r2SCAN+SOC gives MnSb2O6 (space group P-31m) (remark: other calculations of this phase find no net moment) a total magnetic moment of 5.00 μB/formula unit.

DFT-PBEsol predicts that KCoO2 (space group No. 122) has a total magnetic moment per formula unit of 0.00 μB.

DFT-r2SCAN predicts that C15 YCo2 has a total magnetic moment per formula unit of 2.00 μB.

DFT-r2SCAN gives ReTcO6 (space group No. 123) a total spin moment per formula unit of 0.00 μB.

DFT-r2SCAN predicts that L12 LaPd3 has a net magnetic moment of 0.00 μB per formula unit.

DFT-r2SCAN gives BaAg2SiSe2S2 (space group No. 5) a total magnetic moment of 0.00 μB per formula unit.

DFT-r2SCAN gives HfTi7 (space group No. 194) (remark: the magnetic order is undecided) a magnetic moment of 0.17 μB per formula unit.

DFT-r2SCAN predicts that NaMg5CdInO8 (space group No. 6) has a total magnetic moment per formula unit of 0.00 μB.

DFT-r2SCAN predicts that SrNiSi (space group No. 187) has a net magnetic moment of 0.00 μB per formula unit.

r2SCAN+SOC gives RhCo2Ir2Al5 (space group No. 123) (remark: another spin order may be lower) a net moment of 0.72 μB per formula unit.

DFT-r2SCAN gives CrIr2Ni9 (space group No. 123) (remark: another spin order may be lower) a magnetic moment per formula unit of 11.44 μB.

DFT-r2SCAN gives LiBiF6 (space group R-3) a magnetic moment of 0.00 μB per formula unit.

PBEsol+U predicts that Cs3MnO4 (space group No. 121) has a magnetic moment of 2.0 μB/formula unit.

DFT-r2SCAN predicts that TiRh3IrAl (space group No. 123) has a net magnetic moment of 0.00 μB per formula unit.

DFT-r2SCAN gives Y2Se (space group No. 164) a net moment of 0.00 μB per formula unit.

r2SCAN+rVV10 gives Li2Ce4N4Se3 (space group No. 160) a magnetic moment of 0.00 μB/formula unit.